DFT results

Experiment gives FePd (CuAu (L1_0) type, ordered, P4/mmm) an ordered moment of 2.9 μB (for Fe, extrapolated to 0 K, neutron diffraction and magnetization). Experiment gives FePd (P4/mmm) an ordered moment of 0.3 μB (for Pd, neutron diffraction).
Task: estimate the DFT-r2SCAN result for FePd in P4/nmm, tetragonal.
Answer: magnetic moment on the iron atom 3.19 μ_B and magnetic moment on the palladium atom 0.31 μ_B

Task: estimate the r2SCAN-L result for η-AuSn4 in Ccce, orthorhombic (biaxially strained by +1.6% in the (010) plane, cell otherwise fixed).
Answer: density of states N(E) averaged over approximately E_F ± 0.2 eV 0.463 states/eV per atom